Compound & Symmetry & System & Functional & Distance from W to its farthest first-shell neighbor [angstrom] & avg. transverse strain ε_T [%] \\
\hline
wolframite-type MgWO4 & P2/c & +0.75% uniaxial strain along [100] & DFT-PBEsol & 2.122 & -0.221 \\